Q: What does SevenNet-0 (machine-learned potential) give for Er2SbSe (R-3m)?
A: The unit cell volume (hexagonal axes) is 314.1 Å³ and the number of formula units Z is 3.